Computed values

DFT-HSE06 run on triclinic C₆H₁₂N₂O₅S (P1̄) finished: theoretical band gap = 4.43 eV